{"formula": "rhombohedral Ac2ZnCoO6", "sg": "No. 148", "xc": "r²SCAN+U", "calculated smallest direct band-gap energy Eg,dir [eV]": 1.41, "calculated E_gap with SO coupling [eV]": 1.10}
{"formula": "monoclinic CsK2Np3S8", "sg": "No. 7", "xc": "r²SCAN+rVV10", "calculated smallest direct band-gap energy Eg,dir [eV]": 0.56, "calculated E_gap with SO coupling [eV]": 0.45}
{"formula": "trigonal ErYCu2O4", "sg": "No. 164", "xc": "HSE06 hybrid DFT", "remark": "4f levels left out", "calculated smallest direct band-gap energy Eg,dir [eV]": 4.07}
{"formula": "NaAgAs2O6", "sg": "C2/c", "xc": "HSE06 hybrid DFT", "calculated smallest direct band-gap energy Eg,dir [eV]": 3.04, "calculated E_gap with SO coupling [eV]": 2.95}
{"formula": "trigonal Ba2H3Br", "sg": "No. 164", "xc": "r2SCAN meta-GGA", "calculated smallest direct band-gap energy Eg,dir [eV]": 3.06}
{"formula": "tetragonal Ag2GaAlTe4", "sg": "No. 82", "xc": "GW (G0W0@r²SCAN)", "calculated smallest direct band-gap energy Eg,dir [eV]": 1.77, "quasiparticle weight at the valence band maximum": 0.77, "CBM quasiparticle weight Z": 0.79, "calculated E_gap with SO coupling [eV]": 1.61, "calculated Eg^dir (with SOC) [eV]": 1.61}
{"formula": "trigonal BaNi2F6", "sg": "No. 162", "xc": "r²SCAN+U", "calculated smallest direct band-gap energy Eg,dir [eV]": 5.10}
{"formula": "monoclinic FePuF5", "sg": "No. 15", "xc": "HSE06 hybrid DFT", "calculated smallest direct band-gap energy Eg,dir [eV]": 3.42}